Computed values

Crystal; Symmetry; Functional; Result
Pt2NiSn; P4/mmm; PBEsol; "unit-cell volume 59.82 Å³; number of formula units Z 1; volume per atom 14.96 Å³"
ordered chalcopyrite ZnSnP2; -; MACE-MPA-0 (machine-learned potential); unit-cell volume (16 atoms) 373.6 Å³
Mg2HfTiN4; R-3m; PBEsol; "unit-cell volume (hexagonal axes) 249.8 Å³; number of formula units Z 3"
MgPSe3; R-3; rev-vdW-DF2; unit-cell volume (hexagonal axes, 30 atoms) 714.9 Å³
RbPF6; P6_3/mmc; r2SCAN; "unit-cell volume 237.1 Å³; number of formula units Z 2"
GaTcI4Cl3; P21/m; r2SCAN+rVV10; "unit-cell volume (18 atoms) 574.6 Å³; volume per atom 31.92 Å³"
MgYZn2Hg; I-4m2; vdW-DF-C09; "unit-cell volume 194.7 Å³; number of formula units Z 2"
magnetite (Fe3O4); -; PBE0; unit-cell volume (56 atoms) 595.3 Å³